vdW-DF3-opt2 predicts that hcp Tc (P6_3/mmc) has a unit-cell volume of 28.44 Å³ and a number of atoms in the cell of 2.
SevenNet-0 (machine-learned potential) gives PbSb2O6-type CaSb2O6 (P-31m) a unit-cell volume (Z = 1) of 125.2 Å³ and a volume per atom of 13.91 Å³.
PBEsol predicts that YRu2GaSi (I4mm) has a cell volume of 168.8 Å³, a number of atoms in the cell of 10 and a volume per atom of 16.88 Å³.
LDA gives SrAl2C2 (P-3m1) a unit cell volume of 68.22 Å³ and a number of atoms in the cell of 5.
r2SCAN gives CuScS2 (P3m1) a unit cell volume of 72.44 Å³, a number of formula units Z of 1 and a volume per atom of 18.11 Å³.
PBEsol gives Ca3Hf3Sb2P4 (P-1) a unit-cell volume (Z = 1) of 267.5 Å³.
PET-MAD-S 1.6 (machine-learned potential) gives Ti4WRu3 (P4/mmm) a unit-cell volume (Z = 1) of 119.1 Å³.
rVV10 gives SnTiMoS6 (P3m1) a volume of the conventional unit cell of 184.6 Å³ and a number of atoms in the cell of 9.
r2SCAN predicts that Ag2MnSeO6 (R3) has a conventional cell volume (hexagonal axes, 30 atoms) of 356.7 Å³.
r2SCAN gives FeIr (C2/m) a unit cell volume (8 atoms) of 106.5 Å³ and a volume per atom of 13.31 Å³.
rVV10 predicts that CsCl-type CsBr (Pm-3m) has a conventional cell volume (2 atoms) of 78.26 Å³.
MACE-MPA-0 (machine-learned potential) predicts that Pt3Zn5 (Cmmm) has a volume of the conventional unit cell of 232.8 Å³ and a number of formula units Z of 2.
r2SCAN predicts that La3Cu3Al8 (Immm) has a volume of the unit cell (Z = 2) of 557.5 Å³.
r2SCAN+rVV10 gives Co3NiSi4 (R3) a unit-cell volume (hexagonal axes) of 253.9 Å³, a number of formula units Z of 3 and a volume per atom of 10.58 Å³.
HSE06 gives HfNb2Ga3 (P2/m) a volume of the conventional unit cell of 101.5 Å³ and a number of formula units Z of 1.
PBE0 predicts that Na2CdSiSe4 (I-42m) has a cell volume V (Z = 2) of 449.1 Å³.
PBE predicts that Cu3BiP2Cl2 (Fmm2) has a unit cell volume of 669.8 Å³ and a number of formula units Z of 4.
r2SCAN predicts that Pt2GaGe (Pmc21) has a unit cell volume of 129.3 Å³, a number of atoms in the cell of 8 and a volume per atom of 16.16 Å³.
r2SCAN+D3(BJ) predicts that C4F6 (R-3m) (remark: doubtful: two programs disagree under rVV10) has a volume of the unit cell (hexagonal axes) of 408.8 Å³, a number of formula units Z of 3 and a volume per atom of 13.63 Å³.
PET-OMAD-S (machine-learned potential) gives L11 PtCu (R-3m) a unit cell volume (hexagonal axes) of 80.27 Å³ and a number of atoms in the cell of 6.
SevenNet-l3i5 (machine-learned potential) gives Nd2Ti2O5Se (P4/mmm) a cell volume V of 145.2 Å³ and a number of formula units Z of 1.
PET-OMat-S (machine-learned potential) gives AuSbTe2 (R3m) a unit cell volume (hexagonal axes) of 425.4 Å³ and a number of formula units Z of 3.
LAK predicts that Co2C (Pnnm) has a cell volume V (Z = 2) of 55.36 Å³.
HSE06 predicts that Mg3PdAl3SnGe (P-6) has a volume of the conventional unit cell (Z = 1) of 168.8 Å³ and a volume per atom of 18.75 Å³.